## melt-quenched amorphous Te0.6Se0.35P0.05
r2SCAN with HSE06's shift results
remark: a learned potential made the glass
real part of the refractive index at 1550 nm: 4.395

## melt-quenched amorphous Se0.53Si0.47
r2SCAN with HSE06's shift results
remark: a learned potential made the glass
real part of the refractive index at 1550 nm: 2.454

## melt-quenched amorphous Ge0.4Se0.24S0.23Sb0.13
r2SCAN with HSE06's shift results
remark: a learned potential made the glass
real part of the refractive index at 1550 nm: 3.484

## amorphous Ge22As6Te49Se23
r2SCAN with HSE06's shift results
remark: a learned potential made the glass
real part of the refractive index at 1550 nm: 3.879